DFT results

| compound | symmetry | system | theory | remark | result |
|---|---|---|---|---|---|
| SrAtF | P4/nmm | - | r²SCAN shifted to the HSE06 gap with spin–orbit coupling | - | static refractive index n(0) 2.01; electronic part of the relative permittivity (ε$_{el}$) 4.04; n(589 nm) 2.09; birefringence Δn at long wavelengths 0.088; birefringence value (Δn) at λ = 589 nm 0.108; reciprocal dispersive power 17 |
| Zr2PdPt | Amm2 | - | r²SCAN | - | width of the energy range where the principal components of Re ε differ in sign 0.00 eV; average interband ε₂ between 800 and 2500 nm 43 |
| Ca$_{6}$CuZn | I4/mmm | - | r²SCAN | - | average Bader volume of Ca 28.7 Å3; average Bader volume of Cu 42.5 Å3; average Bader volume of Zn 46.2 Å3 |
| Ti$_{3}$Fe | Immm | - | r²SCAN | - | elastic stiffness C11 198 GPa; elastic stiffness C12 66.1 GPa; elastic stiffness C13 78.3 GPa; elastic stiffness C22 214 GPa; elastic stiffness C23 76.0 GPa; elastic stiffness C33 236 GPa |
| MgAgAu | Imm2 | - | r²SCAN | - | ε″ (interband, 0.5 eV) 18; ε″ (interband, 0.75 eV) 21; ε″ (interband, 1 eV) 27; ε″ (interband, 1.25 eV) 33; ε″ (interband, 1.5 eV) 12; ε″ (interband, 2 eV) 3.7 |
| HfNi$_{2}$Si$_{2}$ | I4/mmm | - | r²SCAN | - | vib. free energy (50 K) 46 meV atom⁻¹; vib. free energy (100 K) 44 meV atom⁻¹; vib. free energy (200 K) 30 meV atom⁻¹; vib. free energy (298 K) 8 meV atom⁻¹; vib. free energy (600 K) -102 meV atom⁻¹; vib. free energy (1000 K) -305 meV atom⁻¹ |
| CuZnSb | F$\bar{4}$3m | - | r²SCAN | - | mean atomic volume 18.5 Å^3/atom |
| rhombohedral barium bismuth oxide | - | - | HSE | - | calculated bandgap 0.76 eV |
| U(BH4)3 | Fm-3c | - | r²SCAN | - | spin splitting between the valence band edges 3.99 eV; width of the fully spin-polarized energy window above the CBM 0.49 eV |
| MoBr6 | R-3 | at 8 GPa | rVV10 | - | lowest optical phonon frequency at Γ (imaginary shown as negative) 73.59 1/cm |
| Ca$_{5}$Ag$_{2}$Au | I4/mcm | - | r²SCAN | - | colour parameter L* 87; CIELAB a* 2; color parameter b* 5; C*$_{ab}$ 6 |
| NaNdS$_{2}$ | R$\bar{3}$m | absolute temperature 300 K | r²SCAN | - | median mean free path Λ of thermal energy carriers 19 nm; median group velocity v$_{g}$ of the heat carriers 2.4 km/s; median relaxation time of heat-carrying phonons 7.2 ps |
| Nb$_{2}$V$_{4}$Au$_{3}$C$_{3}$ | C2/c | - | r²SCAN | - | density of states at the Fermi level with spin-orbit coupling 0.71 per eV per atom |
| Ru$_{2}$Cu$_{7}$PtAl$_{4}$ | Amm2 | - | r²SCAN | - | calculated density 8.613 g/cm3; average nearest-neighbour interatomic distance 2.535 Å; lattice parameter a 3.825 Å; b 3.824 Å; lattice parameter c 25.05 Å; average distance from Cu to its 12 nearest neighbors 2.597 Å |
| Ru$_{2}$N | R$\bar{3}$m | pressure: 8 GPa | DFT-LDA | - | calculated bandgap 0.00 eV |
| BaYPd$_{2}$Ga$_{2}$ | P$\bar{3}$m1 | - | HSE | - | heat of formation -0.86 eV per atom |
| LaAgSnSe$_{3}$ | Cmcm | - | r²SCAN+rVV10 shifted to the HSE06 gap | - | static refractive index n(0) 3.20; electronic part of the relative permittivity (ε$_{el}$) 10.3; n(589 nm) 3.91; birefringence Δn at long wavelengths 0.387; birefringence value (Δn) at λ = 589 nm 0.665; E$_{onset}$ (direct absorption, α = 1/μm) 2.20 eV |
| AuCu$_{2}$Sn | P3m1 | - | PET-OMat-S (machine-learned potential) | - | mean atomic volume 17.2 Å^3/atom |
| Ba$_{2}$OSe | I$\bar{4}$2d | - | r²SCAN+rVV10 shifted to the HSE06 gap | - | n(E ⊥ c) at 589 nm 2.27; refractive index at 589 nm for light polarized along c 2.16 |
| cubic Dy$_{2}$O$_{3}$(110) covered by monoclinic NbTe$_{2}$(10$\bar{1}$) | - | - | r²SCAN+rVV10 with HSE06 band edges | this method failed a lab check: a barrier's change between two metals on one substrate; 4f levels left out | Schottky barrier to the conduction band 3.37 eV; Schottky barrier to the valence band 2.12 eV |
| KCo2S2 | I4/mmm | - | r²SCAN with spin–orbit coupling | - | Co orbital moment for magnetization along the a axis 0.084 Bohr magnetons |
| FeVSe$_{2}$ | P2$_{1}$/c | - | HSE | - | calculated minimum direct band gap 1.00 eV |
| Mg6RuGa2 | P-62m | - | r²SCAN | - | reflection dip wavelength λ$_{dip}$ 470 nm; reflectivity at the dip 63 % |
| Sr$_{2}$Rh$_{4}$GaSb$_{3}$ | P$\bar{4}$m2 | - | r²SCAN | - | width of the energy range where the principal components of Re ε differ in sign 0.00 eV; average interband ε₂ between 800 and 2500 nm 34 |
| Ca$_{5}$Y$_{7}$Al$_{16}$Cr$_{2}$Si$_{2}$O$_{48}$ | P1 | - | r²SCAN+U | - | density of states effective mass for electrons 10 m₀; N$_{c}$ at room temperature 8.4e+20 cm^-3; CB1–CB2 separation within the CBM spin channel 0.07 eV; E$_{CBM}$(opposite spin) − E$_{CBM}$ 1.32 eV; hole mass 16 m₀; DOS effective mass m*$_{DOS}$ (holes) 6.3 m₀ |
| (0 1 0) HfTi$_{3}$N$_{4}$ surface | Cmmm | top layer Ti$_{2}$N$_{2}$, then HfTiN$_{2}$ | r²SCAN | - | vacuum work function 2.78 eV |
| KCuO | Cmcm | temperature: 600, bands: hse06, doping: 21 | Boltzmann transport at a constant relaxation time (r²SCAN's bands fitted to HSE06's, with spin-orbit coupling) | - | CRTA Seebeck coefficient α at a p-type doping level of 10²¹ cm⁻³ and 600 K 145 μV K⁻¹; hole transport effective mass at 600 K and a carrier density of 10²¹ cm⁻³ 0.99 m₀; N$_{v}$*K* at 600 K for a hole density of 10²¹ cm⁻³ 5.0; maximum p-type power factor at 600 K (τ = 10 fs) 64.1 μW/(cm K²); maximum p-type power factor along the best axis at 600 K (τ = 10 fs) 192.3 μW/(cm K²); p-type power factor anisotropy at 600 K (best-axis peak over worst-axis value at the same doping) 1000 |
| Cs2RbSr2Br7 | I4/mmm | - | r²SCAN+rVV10 | - | m$_{e}$* (∥ ab) 0.39 m₀; electron effective mass along c 0.42 m₀ |
| BaTa2F12 | P1 | - | r²SCAN | - | density of states effective mass for electrons 22 m₀; N$_{c}$ at room temperature 2.7e+21 cm^-3; energy separation to the next conduction band 0.06 eV; hole mass 30 m₀; DOS effective mass m*$_{DOS}$ (holes) 21 m₀; N$_{v}$ at room temperature 2.4e+21 cm^-3 |
| PbSnTe$_{2}$ | R3m | - | r²SCAN with spin–orbit coupling | The undoped crystal's own electrons and holes change the coefficient by 10 μV/K or more up to 10¹⁹ per cm³ at 300 K, up to 10²⁰ at 600 K and up to 10²⁰ at 900 K, and the second set's often at heavier doping and lower temperature too. Those values, of which some even have their sign reversed, hang on the gap, and on giving electrons and holes the same relaxation time. r2SCAN usually makes a gap too narrow. HSE06 gives these bands a gap of 0.16 eV | undoped thermopower S at room temperature with relaxation time inversely proportional to the DOS 65 μV K⁻¹; undoped thermopower S at 900 K with relaxation time inversely proportional to the DOS -25 μV K⁻¹ |
| NiAs-type platinum monobismuthide | - | - | GGA-PBEsol | - | average energy of a set of vacancies 1.20 eV |
| Hg$_{4}$SiGe$_{3}$Se$_{4}$ | Cm | - | HSE | doubtful: it includes the strain energy of another functional's geometry | energy relative to the composition-weighted average of HgGeSe and HgSiSe in their Pmn21 forms 7.871 meV atom⁻¹ |